Computed values

| Crystal | Symmetry | Case | Functional | Remark | Result |
|---|---|---|---|---|---|
| TaFe4Ag | F-43m | - | DFT (r2SCAN) | - | D(E$_F$) with spin-orbit interaction 1.13 per eV per atom |
| cation-ordered rock-salt Li$_3$NbO$_4$ | - | - | DFT (r2SCAN) | signs depend on the cell's orientation | piezoelectric stress coefficient e$_{14}$ -0.05 C/m2 |
| TiNiPd$_3$ | C2/m, monoclinic | - | DFT (r2SCAN) | - | ρλ along the worst axis 22.3 ×10⁻¹⁶ Ω m² |
| Cs$_2$PdF$_6$ | P$\bar{3}$m1, trigonal | - | DFT (r2SCAN) | - | min. optical phonon freq. at Γ (imag. as negative) 57.64 cm^-1; ε$_∞$ (isotropic average) 2.538; direction-averaged n(0) 1.593; double refraction (n$_e$ − n$_o$) -0.035 |
| β-B$_2$O$_3$ | Cmc2$_1$, orthorhombic | - | hybrid DFT (HSE06) | - | theoretical smallest direct gap 10.98 eV |
| HfTiO$_4$ | I4$_1$md, tetragonal | - | PET-OMat-S+D3(BJ) (machine-learned potential) | - | min. optical phonon freq. at Γ (imag. as negative) 65.53 cm^-1 |
| Ba2WS5 | I4mm | - | HSE06 + SOC | - | intrinsic electron or hole concentration at 600 K 7.2e+14 cm^-3; intrinsic electron or hole concentration at 900 K 7.4e+16 cm^-3 |
| TiNb$_2$O$_7$ | Cm, monoclinic | mobile holes (h⁺) | r2SCAN + SOC | The holes are so heavy that they may hop rather than move in bands, which the calculation assumes | thermopower at 600 K for a doping level of 1e+18 cm⁻³ 825 uV/K; thermopower at 600 K for a doping level of 1e+19 cm⁻³ 627 uV/K; thermopower at 600 K for a doping level of 1e+20 cm⁻³ 428 uV/K; thermopower at 600 K for a doping level of 1e+21 cm⁻³ 224 uV/K |
| Fe$_2$Bi$_3$ | R$\bar{3}$c, rhombohedral | - | DFT (r2SCAN) | - | Fe spin moment magnitude (with SOC) 2.85 μ_B |
| LiUPuSe$_4$ | Imma, orthorhombic | - | r2SCAN+rVV10 | - | theoretical full band gap of the gapped spin channel 2.80 eV |
| C$_{10}$H$_9$CuN$_3$O$_6$PV | P$\bar{1}$, triclinic | - | r2SCAN+rVV10 | - | average Bader charge of H 0.15 e |
| AgCuCdGeSe4 | I-4 | holes | r2SCAN + SOC | The undoped crystal's own electrons and holes change the coefficient by 10 μV/K or more up to 10¹⁸ per cm³ at 300 K, up to 10¹⁹ at 600 K and up to 10²⁰ at 900 K, and the second set's often at heavier doping and lower temperature too. Those values, of which some even have their sign reversed, hang on the gap, and on giving electrons and holes the same relaxation time. r2SCAN usually makes a gap too narrow. HSE06 gives these bands a gap of 0.76 eV | largest ratio of power factor to scattering time at 300 K with a thermopower of at least 100 μV/K in magnitude 11 ×10¹⁰ W/(m K² s) |
| ZrSn2S4Se2 | C2/m | sheet, 1 layer | HSE06+D3 | - | average distance from each atom to its closest neighbor 2.587 Å; thickness between the outermost atoms 3.161 Å; unit-cell parameter a 3.703 Å; b lattice parameter 19.36 Å |
| InSb (110) (F$\bar{4}$3m) deposited on Sm$_2$O$_2$Se (01$\bar{1}$1) (P$\bar{3}$m1) | - | - | r2SCAN+rVV10 with HSE06 band edges | 4f levels left out | valence band offset E$_v$(film) − E$_v$(substrate) 1.36 eV; conduction band offset E$_c$(film) − E$_c$(substrate) -1.52 eV |
| α-Al$_2$O$_3$ | - | Y incorporated on the Al sublattice adjacent to the O self-interstitial (Y$_{\mathrm{Al}}$–O$_{\mathrm{i}}$) | hybrid DFT (HSE06) | - | total magnetic moment in charge state +2 2 μ_B; total magnetic moment in charge state +1 1 μ_B; total magnetic moment in charge state 0 0 μ_B |
| Y$_6$CO$_2$N$_2$ | C2/m, monoclinic | - | DFT (r2SCAN) | - | ε″ (interband, 3 eV) 4.1; ε″ (interband, 5 eV) 4.3 |
| Rb$_2$VF$_6$ | Immm, orthorhombic | - | hybrid DFT (HSE06) | - | max abs(m) in V atomic spheres 0.78 μ_B |
| V5Ge3 | P63/mcm | +3% biaxial strain in the (0001) plane, other dimensions held | DFT-PBEsol | - | magnetic moment 0.19 μB per atom |
| Zr6Rh5Zn | Immm | - | DFT (r2SCAN) | - | unscreened intraband plasma energy 3.37 eV; unscreened plasma energy (minimum over polarisation directions) 2.74 eV; lowest plasmon excitation energy 12.56 eV; −Re(ε)/Im(ε) at a wavelength of 633 nm 0.35; solar absorptance at zero transmittance 39 %; visible light transmittance of a 10 nm film 35 % |
| ZrSnSe$_4$ | P$\bar{3}$m1, trigonal | temperature: 900, bands: hse06, carriers: electrons, doping: 19 | AMSET without the carriers' screening of phonons (r2SCAN's bands fitted to HSE06's, with spin-orbit coupling) | - | μ$_n$ at 900 K from AMSET 11 cm²/(V s); electron mobility μ$_e$ at 900 K along the second-highest-mobility axis (AMSET) 15 cm²/(V s); Fröhlich scattering fraction for electrons in the impurity-free crystal at 900 K 97 %; electron POP scattering rate at 900 K (undoped crystal) 309.6 per ps; electron drift mobility μ computed using AMSET at a carrier density of 10¹⁹ cm⁻³ and 900 K 11 cm²/(V s); electrical conductivity at an electron concentration of 10¹⁹ cm⁻³ and 900 K (AMSET) 17 S/cm |
| MnH2Cl2 | C2/m | - | r2SCAN+U+rVV10 | - | electric field gradient V$_{zz}$ at Mn 0.78 ×10²¹ V/m²; quadrupole asymmetry parameter for manganese 0.03; magnitude of the Mn quadrupole coupling constant 6.21 MHz; highest NQR transition frequency for Mn 1.86 MHz; electric field gradient V$_{zz}$ at H 3.26 ×10²¹ V/m²; quadrupole asymmetry parameter for hydrogen 0.00 |
| Ca$_3$NF$_3$ | P2$_1$/m, monoclinic | - | DFT-PBEsol | - | theoretical E$_g$ (direct) 2.350 eV |
| AgMnCr$_4$Se$_8$ | F$\bar{4}$3m, cubic | - | hybrid DFT (HSE06) | - | theoretical single-spin-channel band gap 2.51 eV |
| Cu2MgSiTe3S | Cm | - | DFT (r2SCAN) | - | electronic contribution to the dielectric constant from r2SCAN 8.49 |